{"formula": "Ca4MgAg3", "sg": "P4/mmm, tetragonal", "xc": "r2SCAN", "remark": "metallic, and in good metals electrons carry most of the heat", "Pugh ratio (K/G)": 2.87, "v_l [km s⁻¹]": 3.59, "transverse sound velocity [km s⁻¹]": 1.75, "average sound velocity [km s⁻¹]": 1.97, "Debye temperature T_D [K]": 197, "theoretical minimum κ_L [W m-1 K-1]": 0.45}
{"formula": "NiPd3S4", "sg": "P42/m, tetragonal", "xc": "r2SCAN", "Pugh ratio (K/G)": 3.40, "v_l [km s⁻¹]": 5.28, "transverse sound velocity [km s⁻¹]": 2.43, "average sound velocity [km s⁻¹]": 2.73, "Debye temperature T_D [K]": 318, "theoretical minimum κ_L [W m-1 K-1]": 0.86}